Calculated properties

Q: What does r²SCAN give for Ag7Zn2GaSn2 (space group Cmmm)?
A: The distance to the convex hull is 109 meV per atom, the cohesion energy is 2.62 eV/atom, the D(EF) is 0.32 per eV per atom, the band-structure Sommerfeld coefficient γ_band is 8.9 mJ/(mol K²), the mass per unit volume is 8.93 g/cc and the formation energy with SOC is 0.083 eV/atom.

Task: estimate the r²SCAN+U+rVV10 result for MnOCl₃ (space group P4₂/mnm, #136).
Answer: distance to the convex hull 271 meV per atom, D(EF) 0.41 per eV per atom, band-structure Sommerfeld coefficient γ_band 4.80 mJ/(mol K²) and mass per unit volume 3.00 g/cc

Task: estimate the r²SCAN result for PaIrPO (space group P4/nmm, #129).
Answer: distance to the convex hull 12 meV per atom, cohesion energy 7.02 eV/atom, D(EF) 0.47 per eV per atom, band-structure Sommerfeld coefficient γ_band 4.48 mJ/(mol K²), mass per unit volume 13.09 g/cc and formation energy with SOC -2.092 eV/atom

Task: estimate the r²SCAN+rVV10 result for GdHI (space group R-3m, #166).
Answer: distance to the convex hull 0.0 meV per atom, cohesion energy 3.86 eV/atom, D(EF) 0.10 per eV per atom, band-structure Sommerfeld coefficient γ_band 0.72 mJ/(mol K²), mass per unit volume 6.63 g/cc and formation energy with SOC -1.163 eV/atom

Task: estimate the r²SCAN result for Ba₂RuIr₃O₁₂ (space group Cm, #8).
Answer: distance to the convex hull 54 meV per atom, cohesion energy 5.09 eV/atom, D(EF) 0.25 per eV per atom, band-structure Sommerfeld coefficient γ_band 10.8 mJ/(mol K²), mass per unit volume 7.49 g/cc and formation energy with SOC -1.454 eV/atom

Task: estimate the r²SCAN result for CaY₂Mg₉ (space group R-3m, #166).
Answer: distance to the convex hull 30 meV per atom, cohesion energy 2.22 eV/atom, D(EF) 0.72 per eV per atom, band-structure Sommerfeld coefficient γ_band 20.5 mJ/(mol K²) and mass per unit volume 2.30 g/cc

Q: What does r²SCAN give for Cr₂ZrSe₄ (space group C2/m, #12)?
A: The distance to the convex hull is 42 meV per atom, the cohesion energy is 4.30 eV/atom, the D(EF) is 0.35 per eV per atom, the band-structure Sommerfeld coefficient γ_band is 5.81 mJ/(mol K²) and the mass per unit volume is 5.62 g/cc.

Task: estimate the r²SCAN result for La₃Ni₂As₂N₃ (space group I4/mmm, #139).
Answer: distance to the convex hull 0.0 meV per atom, cohesion energy 5.25 eV/atom, D(EF) 0.36 per eV per atom, band-structure Sommerfeld coefficient γ_band 8.4 mJ/(mol K²) and mass per unit volume 7.30 g/cc

Task: estimate the r²SCAN result for ZrTaCr4 (space group F-43m).
Answer: distance to the convex hull 122 meV per atom, cohesion energy 4.48 eV/atom, D(EF) 0.53 per eV per atom, band-structure Sommerfeld coefficient γ_band 7.50 mJ/(mol K²), mass per unit volume 9.31 g/cc and formation energy with SOC 0.118 eV/atom

Task: estimate the r²SCAN result for YTa₂Ga₄ (space group I4/mmm, #139).
Answer: distance to the convex hull 50 meV per atom, cohesion energy 4.95 eV/atom, D(EF) 0.35 per eV per atom, band-structure Sommerfeld coefficient γ_band 5.81 mJ/(mol K²), mass per unit volume 9.74 g/cc and formation energy with SOC -0.468 eV/atom

Task: estimate the r²SCAN result for La₈RuAu₂C (space group P-1, #2).
Answer: distance to the convex hull 73 meV per atom, cohesion energy 4.75 eV/atom, D(EF) 0.80 per eV per atom, band-structure Sommerfeld coefficient γ_band 22.7 mJ/(mol K²), mass per unit volume 7.39 g/cc and formation energy with SOC -0.399 eV/atom

Task: estimate the r²SCAN result for Pd₂AsTe (space group P-6m2, #187).
Answer: distance to the convex hull 85 meV per atom, cohesion energy 3.63 eV/atom, D(EF) 0.51 per eV per atom, band-structure Sommerfeld coefficient γ_band 4.84 mJ/(mol K²), mass per unit volume 8.77 g/cc and formation energy with SOC -0.287 eV/atom

Task: estimate the r²SCAN result for La2Ni2Sn (space group C2/c).
Answer: distance to the convex hull 52 meV per atom, cohesion energy 4.61 eV/atom, D(EF) 0.60 per eV per atom, band-structure Sommerfeld coefficient γ_band 7.05 mJ/(mol K²), mass per unit volume 7.67 g/cc and formation energy with SOC -0.526 eV/atom

Task: estimate the r²SCAN result for La₂CoNiSi₄ (space group Amm2, #38).
Answer: distance to the convex hull 18 meV per atom, cohesion energy 5.25 eV/atom, D(EF) 0.44 per eV per atom, band-structure Sommerfeld coefficient γ_band 8.32 mJ/(mol K²) and mass per unit volume 5.87 g/cc

Task: estimate the r²SCAN+rVV10 result for Sc6Sb5Te (space group C2/m).
Answer: distance to the convex hull 0.0 meV per atom, cohesion energy 4.67 eV/atom, D(EF) 0.23 per eV per atom, band-structure Sommerfeld coefficient γ_band 6.5 mJ/(mol K²), mass per unit volume 5.54 g/cc and formation energy with SOC -1.189 eV/atom

Q: What does r²SCAN give for V₃Mo₃Si₂ (space group Pmm2, #25)?
A: The distance to the convex hull is 30 meV per atom, the cohesion energy is 5.52 eV/atom, the D(EF) is 0.37 per eV per atom, the band-structure Sommerfeld coefficient γ_band is 7.04 mJ/(mol K²) and the mass per unit volume is 7.54 g/cc.

Task: estimate the r²SCAN result for Mg₂WB₆ (space group P6/mmm, #191).
Answer: distance to the convex hull 0.0 meV per atom, cohesion energy 5.68 eV/atom, D(EF) 0.16 per eV per atom, band-structure Sommerfeld coefficient γ_band 3.33 mJ/(mol K²), mass per unit volume 6.13 g/cc and formation energy with SOC -0.278 eV/atom

Q: What does r²SCAN give for Ba3Sr6In (space group P21/m)?
A: The distance to the convex hull is 73 meV per atom, the cohesion energy is 2.00 eV/atom, the D(EF) is 0.58 per eV per atom, the band-structure Sommerfeld coefficient γ_band is 13.6 mJ/(mol K²) and the mass per unit volume is 3.17 g/cc.

Task: estimate the r²SCAN result for CaRh2Zn2 (space group P4/mbm).
Answer: distance to the convex hull 95 meV per atom, cohesion energy 3.61 eV/atom, D(EF) 0.34 per eV per atom, band-structure Sommerfeld coefficient γ_band 4.00 mJ/(mol K²) and mass per unit volume 7.89 g/cc

Q: What does r²SCAN give for V₂MoRh₉ (space group R3m, #160)?
A: The distance to the convex hull is 6 meV per atom, the cohesion energy is 5.69 eV/atom, the D(EF) is 0.60 per eV per atom, the band-structure Sommerfeld coefficient γ_band is 17.0 mJ/(mol K²) and the mass per unit volume is 11.4 g/cc.

Task: estimate the r²SCAN result for Au4Zn3In (space group Pmma).
Answer: distance to the convex hull 67 meV per atom, cohesion energy 2.74 eV/atom, D(EF) 0.22 per eV per atom, band-structure Sommerfeld coefficient γ_band 4.16 mJ/(mol K²), mass per unit volume 13.63 g/cc and formation energy with SOC -0.182 eV/atom

Task: estimate the r²SCAN result for Ni2GaO4 (space group Fd-3m).
Answer: distance to the convex hull 15 meV per atom, cohesion energy 4.84 eV/atom, D(EF) 0.45 per eV per atom, band-structure Sommerfeld coefficient γ_band 7.49 mJ/(mol K²) and mass per unit volume 6.07 g/cc

Q: What does r²SCAN give for Cr₂NiPd₉ (space group P4/mmm, #123)?
A: The distance to the convex hull is 21 meV per atom, the cohesion energy is 4.14 eV/atom, the D(EF) is 1.45 per eV per atom, the band-structure Sommerfeld coefficient γ_band is 41.2 mJ/(mol K²) and the mass per unit volume is 10.7 g/cc.

Task: estimate the r²SCAN+U result for GaCrGeO₆ (space group P4₂nm, #102).
Answer: distance to the convex hull 91 meV per atom, D(EF) 0.05 per eV per atom, band-structure Sommerfeld coefficient γ_band 1.08 mJ/(mol K²) and mass per unit volume 5.64 g/cc

Task: estimate the r²SCAN+rVV10 result for CaLa2YTe4 (space group P2/m).
Answer: distance to the convex hull 27 meV per atom, cohesion energy 4.90 eV/atom, D(EF) 0.53 per eV per atom, band-structure Sommerfeld coefficient γ_band 9.92 mJ/(mol K²), mass per unit volume 5.97 g/cc and formation energy with SOC -1.762 eV/atom

Task: estimate the r²SCAN result for Au₃InBi (space group P2₁/m, #11).
Answer: distance to the convex hull 68 meV per atom, cohesion energy 3.05 eV/atom, D(EF) 0.38 per eV per atom, band-structure Sommerfeld coefficient γ_band 4.45 mJ/(mol K²), mass per unit volume 13.73 g/cc and formation energy with SOC -0.030 eV/atom

Task: estimate the r²SCAN result for CrV₃Se₆ (space group P-1, #2).
Answer: distance to the convex hull 53 meV per atom, cohesion energy 4.18 eV/atom, D(EF) 0.24 per eV per atom, band-structure Sommerfeld coefficient γ_band 5.7 mJ/(mol K²) and mass per unit volume 5.51 g/cc

Task: estimate the r²SCAN result for Pr₂Ni₅B₄ (space group C2/m, #12).
Answer: distance to the convex hull 0.0 meV per atom, D(EF) 0.47 per eV per atom, band-structure Sommerfeld coefficient γ_band 12.1 mJ/(mol K²) and mass per unit volume 7.49 g/cc

Task: estimate the r²SCAN result for Hf₂ZrMo (space group P4/mmm, #123).
Answer: distance to the convex hull 99 meV per atom, cohesion energy 5.99 eV/atom, D(EF) 1.49 per eV per atom, band-structure Sommerfeld coefficient γ_band 14.04 mJ/(mol K²), mass per unit volume 10.98 g/cc and formation energy with SOC 0.021 eV/atom

Q: What does r²SCAN give for SrCaNi₈Sn₄ (space group I422, #97)?
A: The distance to the convex hull is 10 meV per atom, the cohesion energy is 4.17 eV/atom, the D(EF) is 0.63 per eV per atom, the band-structure Sommerfeld coefficient γ_band is 20.7 mJ/(mol K²), the mass per unit volume is 7.66 g/cc and the formation energy with SOC is -0.300 eV/atom.

Task: estimate the r²SCAN result for Sr₂NiAuN (space group P4/mmm, #123).
Answer: distance to the convex hull 35 meV per atom, cohesion energy 3.97 eV/atom, D(EF) 0.46 per eV per atom, band-structure Sommerfeld coefficient γ_band 5.40 mJ/(mol K²), mass per unit volume 7.12 g/cc and formation energy with SOC -0.675 eV/atom

Task: estimate the r²SCAN result for Fe2Pd6Ag (space group C2/m).
Answer: distance to the convex hull 24 meV per atom, cohesion energy 4.21 eV/atom, D(EF) 0.55 per eV per atom, band-structure Sommerfeld coefficient γ_band 11.79 mJ/(mol K²) and mass per unit volume 10.76 g/cc